Task: estimate the r2SCAN+D3(BJ) result for C14H14N4O4 (space group No. 2).
Answer: cell volume V (36 atoms) 329.3 Å³

Task: estimate the PET-OMat-S (machine-learned potential) result for AgBa2Br6Na (space group No. 146).
Answer: cell volume (hexagonal axes) 1096 Å³ and number of atoms in the cell 30

Q: What does MACE-MPA-0 (machine-learned potential) give for rock-salt LiCl (space group Fm-3m)?
A: The cell volume is 139.3 Å³ and the number of formula units Z is 4.

Task: estimate the DFT (PBEsol) result for Ge2IrLa3 (space group No. 62).
Answer: conventional cell volume 614.6 Å³ and number of formula units Z 4

Task: estimate the r2SCAN meta-GGA result for La2MgPt2 (space group No. 127).
Answer: cell volume V (10 atoms) 247.6 Å³

Q: What does MACE-MPA-0 (machine-learned potential) give for L12 Ag3Mg (space group Pm-3m)?
A: The volume of the conventional unit cell (Z = 1) is 72.38 Å³.

Q: What does r2SCAN+rVV10 give for Li2Mo3Te4 (space group No. 2)?
A: The cell volume V is 401.2 Å³ and the number of formula units Z is 2.

Q: What does r2SCAN meta-GGA give for Li3Mn2OsO6 (space group C2/m)?
A: The conventional cell volume is 231.1 Å³ and the number of atoms in the cell is 24.

Q: What does r2SCAN+rVV10 give for KMgBe3N3 (space group P-31m)?
A: The cell volume V is 174.9 Å³, the number of formula units Z is 2 and the volume per atom is 10.93 Å³.

Task: estimate the r2SCAN meta-GGA result for As2Ga3InP2 (space group No. 160).
Answer: volume of the unit cell (hexagonal axes) 547.8 Å³ and number of formula units Z 3

Task: estimate the rev-vdW-DF2 result for WTiMo2S8 (space group Imm2).
Answer: volume of the conventional unit cell 433.1 Å³ and number of atoms in the cell 24

Q: What does r2SCAN+U give for Mo2O13V4 (space group No. 1)?
A: The unit cell volume (19 atoms) is 235.6 Å³.

Task: estimate the DFT (PBEsol) result for CrIr2Rh (space group P4/mmm).
Answer: cell volume 53.34 Å³ and number of atoms in the cell 4

Q: What does r2SCAN meta-GGA give for GaLaZn (space group No. 187)?
A: The cell volume V is 138.1 Å³, the number of atoms in the cell is 6 and the volume per atom is 23.02 Å³.

Task: estimate the r2SCAN meta-GGA result for Mg8SeTe7 (space group No. 156).
Answer: volume of the conventional unit cell 525.0 Å³ and number of formula units Z 1

Task: estimate the r2SCAN meta-GGA result for Ba2Ge2Bi (space group Fmmm).
Answer: unit-cell volume 1434 Å³ and number of atoms in the cell 40